Calculated properties

r2SCAN run on tetragonal CaPdIn6 (P4/mmm) (remark: metallic, and in good metals electrons carry most of the heat) finished: ratio of bulk modulus to shear modulus = 2.99, compressional wave velocity = 3.41 km/s, transverse sound velocity = 1.64 km/s, average sound velocity = 1.84 km/s, ΘD = 187 K, amorphous limit of the lattice thermal conductivity = 0.43 W/m-K
r2SCAN run on monoclinic SrCoC (P21/c) finished: average QTAIM atomic volume of Sr = 18.6 Å^3, average QTAIM atomic volume of Co = 15.2 Å^3, average QTAIM atomic volume of C = 14.2 Å^3
r2SCAN run on cubic ZrPdCuGa (F-43m) (remark: metallic, and in good metals electrons carry most of the heat) finished: ratio of bulk modulus to shear modulus = 5.67, compressional wave velocity = 4.63 km/s, transverse sound velocity = 1.75 km/s, average sound velocity = 1.98 km/s, ΘD = 236 K, amorphous limit of the lattice thermal conductivity = 0.72 W/m-K
r2SCAN+rVV10 run on monoclinic C3H6ClNO (P21/c) finished: bulk modulus = 15 GPa
HSE06 run on orthorhombic Ba3La2Cr2Ti3O15 (Cmmm) finished: calculated smallest direct band-gap energy Eg,dir = 2.88 eV
r2SCAN+rVV10 run on GeSe(001) on a PoO2(110) substrate finished: work of separation = 0.18 J m⁻², closest atomic contact across the interface = 1.74 Å, interface dipole = 0.36 eV
r2SCAN run on rhombohedral zinc silicon arsenide (ZnSiAs2) (R3m), (11-20) biaxial strain, ε = +2% finished: lowest zone-centre optic mode frequency (negative when imaginary) = 68.86 cm^-1
r2SCAN with spin–orbit coupling run on rhombohedral MgHgS2 (R3m), conduction-band electrons finished: thermopower S with 1e+18 carriers/cm³ at 300 K = -254 μV/K, thermopower S with 1e+19 carriers/cm³ at 300 K = -95 μV/K, thermopower S with 1e+20 carriers/cm³ at 300 K = -27 μV/K
r2SCAN run on orthorhombic Sr4MgAg3 (Pmm2) finished: visible transmittance T_vis at a film thickness of 10 nm = 49 %, hyperbolic bandwidth = 0.00 eV, average imaginary part of the interband relative permittivity (800–2500 nm) = 32
HSE06 run on triclinic C15H15F2NO3 (P-1) finished: calculated smallest direct band-gap energy Eg,dir = 3.78 eV, calculated band gap with SOC = 3.76 eV
HSE06 run on Ce4O4Br3Cl (Amm2) finished: calculated smallest direct band-gap energy Eg,dir = 3.26 eV
r2SCAN run on TiPt2Cu2 (C2/m) finished: free-carrier plasma frequency = 4.61 eV, square root of the mean-square Fermi velocity = 5.06 ×10⁵ m/s, resistivity–mean free path product (ρλ) = 12.3 ×10⁻¹⁶ Ω m², minimum unscreened plasma frequency = 3.88 eV, maximum plasma frequency = 5.04 eV, product of bulk resistivity and mean free path (ρ0λ) along the optimal axis = 10.6 ×10⁻¹⁶ Ω m²